First-principles data

DFT-r2SCAN run on Sr2MgAg [P4/mmm] finished: main component V_zz of the EFG tensor at Sr = 0.08 ×10²¹ V/m², EFG asymmetry parameter η at the Sr site = 0.00, absolute value of the nuclear quadrupole coupling constant of strontium = 0.592 MHz, highest NQR transition frequency for Sr = 0.099 MHz, main component V_zz of the EFG tensor at Mg = 0.12 ×10²¹ V/m², EFG asymmetry parameter η at the Mg site = 0.00
optB88-vdW run on Ti3PbB [Pm-3m] finished: cell volume per atom = 16.4 Å^3/atom
DFT-HSE06 run on tetragonal Al2Zr2Sc4ON [I4/mmm] finished: theoretical E_gap = 0.00 eV
r²SCAN and r²SCAN+rVV10 run on orthorhombic AlPS4 (aluminium thiophosphate) [I222] (remark: signs depend on the cell's orientation) finished: electro-optical coefficient r41 = -1.43 pm/V, electro-optical coefficient r52 = -0.95 pm/V, electro-optical coefficient r63 = -0.93 pm/V
DFT-PBEsol run on rhombohedral Al2Ga5NAs6 [R3m] finished: shear modulus (VRH average) = 30.14 GPa, E_Hill = 79.67 GPa, elastic stiffness constant C11 = 109.8 GPa, elastic stiffness constant C12 = 69.88 GPa, elastic stiffness constant C13 = 39.29 GPa, elastic stiffness constant C33 = 154.2 GPa
r²SCAN with HSE06 band edges run on V3Mo/Al2O3 (remark: a learned potential made the glass; doubtful) finished: p-type Schottky barrier = 4.452 eV
PET-OMAD-S (machine-learned potential) run on SrTiPt2Ga [I-4m2], -1.5% biaxial strain in the (001) plane, other dimensions held finished: lowest q = 0 optical phonon frequency ν_opt (minus sign if imaginary) = 96.32 cm-1
r²SCAN+rVV10 run on rhombohedral KFrH2 [R-3m] finished: electron occupation of the 3p subshell per potassium atom = 6.0, VBM-referenced center of mass of the occupied K 3p partial DOS = -13.39 eV, electron occupation of the 1s subshell per hydrogen atom = 1.6, VBM-referenced center of mass of the occupied H 1s partial DOS = -0.75 eV
DFT-r2SCAN run on Bi5Ru2O12 [C2/m] finished: E above hull = 22 meV per atom, cohesive energy = 4.29 eV per atom, crystallographic density D_x = 8.73 g/cm^3, formation energy E_f calculated with spin–orbit coupling (SOC) = -1.098 eV per atom
DFT-PBEsol run on Nb3Ru4Cu [I4/mmm], -3.6% biaxial strain in the (001) plane finished: cell volume per atom = 14.3 Å^3/atom
DFT-r2SCAN run on hexagonal Cd3RhY10 [P63/mmc] finished: mean atoms-in-molecules (AIM) basin volume for Rh = 37.5 Å3, mean atoms-in-molecules (AIM) basin volume for Cd = 39.0 Å3
DFT-r2SCAN run on tetragonal AlSr2BaO4F [I4/mcm] finished: electron–LO-phonon coupling constant α_e = 3.98, stabilisation energy of the electron polaron = 223 meV, electron effective mass including polaronic renormalisation = 3.0 mₑ, Frohlich coupling strength for holes = 5.59, averaged LO-phonon energy E_LO = 53 meV
DFT-r2SCAN run on tetragonal Ga2GeS [I-42d] finished: shear modulus = 38 GPa, elastic modulus (E) = 96 GPa
DFT-r2SCAN run on rhombohedral Ga2NiBa [R-3m] finished: bulk modulus = 60 GPa
rev-vdW-DF2 run on tetragonal Ag2SrTe2 [I4/mmm] finished: theoretical smallest direct gap = 0.357 eV
r²SCAN+U+rVV10 run on Tl2MnFeCl6 [C2/m] finished: VB effective density of states at 300 K = 3.8e+20 cm^-3, separation of the two highest valence bands in the VBM spin channel = 0.49 eV, energy spacing ΔE between the α- and β-spin valence-band tops = 0.81 eV